According to r2SCAN, CoNi$_3$ [Pmmn, No. 59] has a distance to the convex hull of 32 meV/atom, a crystal binding energy relative to isolated atoms of 4.65 eV per atom, a DOS at the Fermi level of 1.05 per eV per atom, a band value of the electronic specific heat coefficient of 9.92 mJ/(mol K²) and a calculated density of 9.23 g/cm3.

According to r2SCAN, NiAg$_2$Au$_8$ [C2/m, No. 12] has a distance to the convex hull of 47 meV/atom, a crystal binding energy relative to isolated atoms of 3.43 eV per atom, a DOS at the Fermi level of 0.37 per eV per atom, a band value of the electronic specific heat coefficient of 9.7 mJ/(mol K²), a calculated density of 16.57 g/cm3 and a ΔH$_f$ (incl. SOC) of -0.001 eV per atom.

According to r²SCAN+U+rVV10, Fr$_2$CrBr$_4$ [I4/mmm, No. 139] has a distance to the convex hull of 17 meV/atom, a DOS at the Fermi level of 0.10 per eV per atom, a band value of the electronic specific heat coefficient of 1.68 mJ/(mol K²), a calculated density of 5.27 g/cm3 and a ΔH$_f$ (incl. SOC) of -1.575 eV per atom.

At the r2SCAN level, Ba$_3$Ga$_3$Si$_2$ [Cmcm, No. 63] shows a distance to the convex hull of 51 meV/atom, a crystal binding energy relative to isolated atoms of 3.52 eV per atom, a DOS at the Fermi level of 0.29 per eV per atom, a band value of the electronic specific heat coefficient of 5.52 mJ/(mol K²) and a calculated density of 4.91 g/cm3.

According to r2SCAN, Li$_3$Cr$_2$PaSe$_6$ [C2/m, No. 12] has a distance to the convex hull of 18 meV/atom, a crystal binding energy relative to isolated atoms of 4.03 eV per atom, a DOS at the Fermi level of 0.27 per eV per atom, a band value of the electronic specific heat coefficient of 7.7 mJ/(mol K²), a calculated density of 5.59 g/cm3 and a ΔH$_f$ (incl. SOC) of -1.264 eV per atom.

At the r2SCAN level, CaLaPt$_4$ [F$\bar{4}$3m, No. 216] shows a distance to the convex hull of 0.0 meV/atom, a crystal binding energy relative to isolated atoms of 5.90 eV per atom, a DOS at the Fermi level of 0.78 per eV per atom, a band value of the electronic specific heat coefficient of 11.04 mJ/(mol K²), a calculated density of 13.73 g/cm3 and a ΔH$_f$ (incl. SOC) of -1.085 eV per atom.

According to r²SCAN+rVV10, NaAg$_2$TcCl$_8$ [P2/m, No. 10] has a distance to the convex hull of 29 meV/atom, a crystal binding energy relative to isolated atoms of 3.10 eV per atom, a DOS at the Fermi level of 0.21 per eV per atom, a band value of the electronic specific heat coefficient of 5.8 mJ/(mol K²) and a calculated density of 3.65 g/cm3.

According to r2SCAN, ZrFe$_4$Cu [F$\bar{4}$3m, No. 216] has a distance to the convex hull of 128 meV/atom, a crystal binding energy relative to isolated atoms of 4.70 eV per atom, a DOS at the Fermi level of 0.40 per eV per atom, a band value of the electronic specific heat coefficient of 5.70 mJ/(mol K²) and a calculated density of 7.70 g/cm3.

According to r2SCAN, Pd$_9$Cu$_2$Ag [P4/mmm, No. 123] has a distance to the convex hull of 7 meV/atom, a crystal binding energy relative to isolated atoms of 4.01 eV per atom, a DOS at the Fermi level of 1.08 per eV per atom, a band value of the electronic specific heat coefficient of 30.6 mJ/(mol K²) and a calculated density of 11.33 g/cm3.

At the r2SCAN level, UW$_4$C$_4$ [P4/m, No. 83] shows a distance to the convex hull of 79 meV/atom, a crystal binding energy relative to isolated atoms of 7.70 eV per atom, a DOS at the Fermi level of 0.47 per eV per atom, a band value of the electronic specific heat coefficient of 9.90 mJ/(mol K²), a calculated density of 15.35 g/cm3 and a ΔH$_f$ (incl. SOC) of -0.165 eV per atom.

At the r2SCAN level, Co$_2$MnS$_4$ [P4$_1$22, No. 91] shows a distance to the convex hull of 30 meV/atom, a crystal binding energy relative to isolated atoms of 4.16 eV per atom, a DOS at the Fermi level of 0.32 per eV per atom, a band value of the electronic specific heat coefficient of 5.32 mJ/(mol K²) and a calculated density of 4.47 g/cm3.

According to r2SCAN, Hf4Zr5 [I4/mmm] has a distance to the convex hull of 103 meV/atom, a crystal binding energy relative to isolated atoms of 5.91 eV per atom, a DOS at the Fermi level of 1.37 per eV per atom, a band value of the electronic specific heat coefficient of 28.98 mJ/(mol K²), a calculated density of 9.40 g/cm3 and a ΔH$_f$ (incl. SOC) of 0.073 eV per atom.

According to r²SCAN+rVV10, Ag3HfCl8 [C222] has a distance to the convex hull of 30 meV/atom, a crystal binding energy relative to isolated atoms of 3.48 eV per atom, a DOS at the Fermi level of 0.37 per eV per atom, a band value of the electronic specific heat coefficient of 10.3 mJ/(mol K²), a calculated density of 4.39 g/cm3 and a ΔH$_f$ (incl. SOC) of -1.257 eV per atom.

At the r2SCAN level, ScCo$_2$RhB [P4/mmm, No. 123] shows a distance to the convex hull of 118 meV/atom, a crystal binding energy relative to isolated atoms of 5.48 eV per atom, a DOS at the Fermi level of 0.31 per eV per atom, a band value of the electronic specific heat coefficient of 3.65 mJ/(mol K²) and a calculated density of 7.45 g/cm3.

At the r2SCAN level, CrFeGaC [P$\bar{3}$m1, No. 164] shows a distance to the convex hull of 117 meV/atom, a crystal binding energy relative to isolated atoms of 4.63 eV per atom, a DOS at the Fermi level of 0.14 per eV per atom, a band value of the electronic specific heat coefficient of 1.36 mJ/(mol K²) and a calculated density of 6.93 g/cm3.

At the r²SCAN+rVV10 level, Ta$_2$Sb$_5$S$_{12}$ [C2/m, No. 12] shows a distance to the convex hull of 109 meV/atom, a crystal binding energy relative to isolated atoms of 4.05 eV per atom, a DOS at the Fermi level of 0.18 per eV per atom, a band value of the electronic specific heat coefficient of 8.0 mJ/(mol K²), a calculated density of 5.03 g/cm3 and a ΔH$_f$ (incl. SOC) of -0.481 eV per atom.

At the r2SCAN level, Hf$_4$GeC$_2$ [Cmcm, No. 63] shows a distance to the convex hull of 43 meV/atom, a crystal binding energy relative to isolated atoms of 7.26 eV per atom, a DOS at the Fermi level of 0.33 per eV per atom, a band value of the electronic specific heat coefficient of 5.46 mJ/(mol K²), a calculated density of 12.31 g/cm3 and a ΔH$_f$ (incl. SOC) of -0.900 eV per atom.

According to r2SCAN, ScCu4Zn2Al [R-3m] has a distance to the convex hull of 99 meV/atom, a crystal binding energy relative to isolated atoms of 3.45 eV per atom, a DOS at the Fermi level of 0.38 per eV per atom, a band value of the electronic specific heat coefficient of 7.20 mJ/(mol K²) and a calculated density of 6.96 g/cm3.

According to r2SCAN, Hf6Ga2B [P-62m] has a distance to the convex hull of 27 meV/atom, a crystal binding energy relative to isolated atoms of 6.02 eV per atom, a DOS at the Fermi level of 0.73 per eV per atom, a band value of the electronic specific heat coefficient of 15.39 mJ/(mol K²), a calculated density of 12.16 g/cm3 and a ΔH$_f$ (incl. SOC) of -0.465 eV per atom.

At the r2SCAN level, Y$_5$RuAu$_4$ [P4/mmm, No. 123] shows a distance to the convex hull of 33 meV/atom, a crystal binding energy relative to isolated atoms of 4.87 eV per atom, a DOS at the Fermi level of 0.57 per eV per atom, a band value of the electronic specific heat coefficient of 13.5 mJ/(mol K²), a calculated density of 9.92 g/cm3 and a ΔH$_f$ (incl. SOC) of -0.832 eV per atom.

At the r²SCAN+rVV10 level, Au2SnTe3 [Imm2] shows a distance to the convex hull of 109 meV/atom, a crystal binding energy relative to isolated atoms of 3.14 eV per atom, a DOS at the Fermi level of 0.18 per eV per atom, a band value of the electronic specific heat coefficient of 2.58 mJ/(mol K²), a calculated density of 7.74 g/cm3 and a ΔH$_f$ (incl. SOC) of -0.031 eV per atom.

According to r2SCAN, BaAu$_2$Ge$_2$ [I4/mmm, No. 139] has a distance to the convex hull of 14 meV/atom, a crystal binding energy relative to isolated atoms of 3.85 eV per atom, a DOS at the Fermi level of 0.35 per eV per atom, a band value of the electronic specific heat coefficient of 4.15 mJ/(mol K²), a calculated density of 9.83 g/cm3 and a ΔH$_f$ (incl. SOC) of -0.524 eV per atom.

According to r2SCAN, CaMgCd$_4$ [C2/m, No. 12] has a distance to the convex hull of 23 meV/atom, a crystal binding energy relative to isolated atoms of 1.58 eV per atom, a DOS at the Fermi level of 0.40 per eV per atom, a band value of the electronic specific heat coefficient of 5.58 mJ/(mol K²) and a calculated density of 5.99 g/cm3.

According to r2SCAN, La$_3$Ag$_4$Sn$_4$ [Immm, No. 71] has a distance to the convex hull of 0.0 meV/atom, a crystal binding energy relative to isolated atoms of 3.95 eV per atom, a DOS at the Fermi level of 0.25 per eV per atom, a band value of the electronic specific heat coefficient of 6.4 mJ/(mol K²), a calculated density of 7.87 g/cm3 and a ΔH$_f$ (incl. SOC) of -0.647 eV per atom.